First-principles data

r²SCAN+U gives BeCr2O6Pa (#1) an energy above hull of 291 meV/atom, a density of 6.55 g/cm³ and a formation energy with spin-orbit coupling of -2.711 eV/atom.

r²SCAN predicts that Rh3IrCu (P-1) has an interband ε2 (3 eV) of 16 and an interband ε2 (5 eV) of 4.8.